Computed values

Within DFT-PBEsol, Sr₂NiCuP₂ in Amm2 is found to have a unit cell volume of 236.1 Å³ and a number of atoms in the cell of 12.
Within MACE-MPA-0 (machine-learned potential), RhNiCd₂ in P4/mmm (remark: doubtful: it relaxed to a cell whose proportions differ from the given one's by over 8%) is found to have a unit cell volume (Z = 1) of 65.09 Å³.
Within PET-OMAD-S (machine-learned potential), CuAl₆ in C2/m is found to have a unit cell volume of 214.6 Å³, a number of atoms in the cell of 14 and a volume per atom of 15.33 Å³.
Hf₅Pt₂Cu₃In₃Sn₂ in P6₃mc was studied in r2SCAN+rVV10, where its unit cell volume equals 569.4 Å³ and its number of formula units Z equals 2.
Pd₂CuAuZn in Cmcm was studied in PET-OMat-S (machine-learned potential), where its unit cell volume (Z = 4) equals 297.7 Å³ and its volume per atom equals 14.88 Å³.
RuMoCl₆ in R3 was studied in r2SCAN+U, where its unit cell volume (hexagonal axes, 24 atoms) equals 597.8 Å³.
Gd4GaSbS9 in Aea2 was studied in RPBE, where its unit cell volume equals 2851 Å³ and its number of atoms in the cell equals 120.
LaRuBN in P4/nmm was studied in DFT-PBEsol, where its unit cell volume (8 atoms) equals 109.3 Å³.